Computed values

Crystal; Space group; Case; Functional; Remark; Result; lab value
Cs2V5O13; I4mm; -; r²SCAN+U; -; "first moment of the normalized cesium partial phonon density of states 56 cm-1; first moment of the normalized vanadium partial phonon density of states 397 cm-1; first moment of the normalized oxygen partial phonon density of states 418 cm-1"; -
Tl2O; R-3m; [11-20] axis strained uniaxially by +0.75%; r²SCAN+D3(BJ); doubtful; hole eff. mass (directional harmonic avg.) 0.267 m_0; -
MoFeIr2; P4/mmm; -; HSE06; -; mean atomic volume 13.3 A^3/atom; -
K3TeSe2Cl; Amm2; -; a fit to the RPA's screening (on r²SCAN's bands); -; range-separation parameter of the model dielectric function 1.16 Å⁻¹; -
cubic Laves phase SrIr2; -; -; r2SCAN; -; "partial DOS of Sr 4d states at E_F per eV and Sr atom 0.094; partial DOS of Ir 5d states at E_F per eV and Ir atom 0.83"; -
Sc4GeCl6; Pbam; -; r²SCAN+rVV10; -; "free-carrier plasma frequency 1.80 eV; √⟨v_F²⟩ 2.94 ×10⁵ m/s; ρλ 47.6 ×10⁻¹⁶ Ω m²; lowest plasma frequency ω_p 0.45 eV; ħω_p (max) 3.05 eV; resistivity–mean free path product along the best axis 16.9 ×10⁻¹⁶ Ω m²"; -
ordered SnSe0.5S1.5; C2; -; r2SCAN; -; mean atomic volume 29.9 A^3/atom; -
Ta5W2; R-3m; -; r2SCAN; -; "G-modulus 79.5 GPa; E-modulus 214 GPa; Poisson's ratio σ 0.34; ρ 17.4 g cm⁻³; bulk modulus 229 GPa; universal anisotropy 0.08"; -
Kr; Fm-3m; under 4.5 GPa pressure; HSE06+D3; -; "length of lattice vector a 5.084 Å; ρ 4.236 g cm⁻³; nearest-neighbor distance averaged over all atoms 3.595 Å; ⟨d_NN⟩ (Kr site, 12-fold coordination) 3.595 Å"; Kr (solid, Fm-3m) at ambient pressure: density 2823 kg/m³ (117 K)
Al2(B3O7)(OH); Pnma; -; r2SCAN; -; "O 2p orbital occupancy per atom 5.0; centre of gravity of the occupied O 2p states with respect to the top of the valence band -2.59 eV"; -
PdAu2; Immm; -; r2SCAN; -; "ρ 16.69 g cm⁻³; formation energy with respect to competing phases 2 meV/atom; cohesion energy 3.75 eV atom⁻¹; N(E_F) 0.30 per eV per atom"; -
LaAg2In2; I4/mmm; -; r2SCAN; -; "width of the hyperbolic region 0.00 eV; average interband contribution to Im(ε) in the 800–2500 nm range 24"; -
CaSbO2Cl; Cmcm; -; r2SCAN; -; "m_h* (∥ a) 0.80 m_0; hole eff. mass (c direction) 5.3 m_0"; -
BaAg2CuF8; I-4; -; r2SCAN; -; ΔH_f -2.10 eV atom⁻¹; -
Gd2MgIrO6; P2_1/c; -; r2SCAN; -; "m(Gd) 6.85 μB; m(Ir) -0.45 μB"; -
C15 ThOs2; -; -; r2SCAN; -; "ε_2^inter(0.5 eV) 124; ε_2^inter(0.75 eV) 92; ε_2^inter(1 eV) 80; ε_2^inter(1.25 eV) 63; ε_2^inter(1.5 eV) 52; ε_2^inter(2 eV) 20"; -